Computed values

Within PET-OMAD-S (machine-learned potential), orthorhombic ScSbGa₂YN₅ (No. 44) is found to have a volume of the conventional unit cell (20 atoms) of 286.7 Å³ and a volume per atom of 14.34 Å³.

trigonal CoNi₃Ge₂ (No. 156) was studied in DFT (PBEsol), where its volume of the conventional unit cell (12 atoms) equals 136.6 Å³.

Within vdW-DF2, RuAl2 (Cmcm) is found to have a volume of the conventional unit cell (12 atoms) of 176.4 Å³.

Within DFT (PBEsol), trigonal ordered Al₀.₅Ga₀.₅N (No. 156) is found to have a volume of the conventional unit cell of 43.68 Å³ and a number of atoms in the cell of 4.

HfGaSe (P4/nmm) was studied in DFT (r2SCAN), where its volume of the conventional unit cell equals 113.2 Å³ and its number of formula units Z equals 2.

Within DFT (PBE), rhombohedral CoNi₃Si₄ (No. 146) is found to have a volume of the conventional unit cell (hexagonal axes) of 272.0 Å³, a number of atoms in the cell of 24 and a volume per atom of 11.33 Å³.

orthorhombic TlCaZrF₇ (No. 63) was studied in DFT (r2SCAN), where its volume of the conventional unit cell equals 654.0 Å³ and its number of atoms in the cell equals 40.

Within hybrid DFT (HSE06), scheelite-type SrMoO₄ is found to have a volume of the conventional unit cell of 354.2 Å³ and a number of formula units Z of 4.

Within DFT (PBEsol), tetragonal Fe₂PtPdNi₂ (No. 123) is found to have a volume of the conventional unit cell (Z = 1) of 74.11 Å³.

Within DFT (r2SCAN), tetragonal Ag₄Cl₃Br (No. 121) is found to have a volume of the conventional unit cell of 443.0 Å³ and a number of formula units Z of 2.

Within DFT (r2SCAN), monoclinic V₅S₈ (No. 12) is found to have a volume of the conventional unit cell (26 atoms) of 452.1 Å³.

rhombohedral KLaSSe (No. 160) was studied in MACE-MPA-0 (machine-learned potential), where its volume of the conventional unit cell (hexagonal axes, 12 atoms) equals 374.6 Å³.

Within DFT (PBE), tetragonal GdC₂ (No. 136) is found to have a volume of the conventional unit cell (Z = 2) of 96.12 Å³.

Within DFT (PBEsol), tetragonal MgScS₂I (No. 119) is found to have a volume of the conventional unit cell of 262.4 Å³, a number of formula units Z of 2 and a volume per atom of 26.24 Å³.

SrPbF6 (R-3) was studied in optPBE-vdW, where its volume of the conventional unit cell (hexagonal axes, Z = 3) equals 340.5 Å³ and its volume per atom equals 14.19 Å³.

Within DFT (r2SCAN), cubic UPb₃ (No. 221) is found to have a volume of the conventional unit cell (4 atoms) of 114.8 Å³.

Within DFT (r2SCAN), Ti2VPtN (P4/mmm) is found to have a volume of the conventional unit cell of 65.95 Å³ and a number of formula units Z of 1.

trigonal Lu₃Ag₂Al (No. 164) was studied in DFT (PBEsol), where its volume of the conventional unit cell equals 129.0 Å³ and its number of formula units Z equals 1.

orthorhombic Cs₃BiO₄ (No. 44) was studied in r2SCAN+rVV10, where its volume of the conventional unit cell (16 atoms) equals 424.2 Å³.

monoclinic NaSbI₄ (No. 12) was studied in rev-vdW-DF2, where its volume of the conventional unit cell equals 466.6 Å³ and its number of formula units Z equals 2.

CdZn2HgSeTe3 (Cm) was studied in BEEF-vdW, where its volume of the conventional unit cell (16 atoms) equals 514.7 Å³.

Within DFT (r2SCAN), tetragonal NdCuIn₃ (No. 107) is found to have a volume of the conventional unit cell of 236.8 Å³, a number of atoms in the cell of 10 and a volume per atom of 23.68 Å³.

rhombohedral TlSrSCl (No. 160) was studied in PET-OMat-S (machine-learned potential), where its volume of the conventional unit cell (hexagonal axes, 12 atoms) equals 389.9 Å³.

Ca2Rh2Sb (C2/c) was studied in DFT (r2SCAN), where its volume of the conventional unit cell equals 438.3 Å³, its number of atoms in the cell equals 20 and its volume per atom equals 21.91 Å³.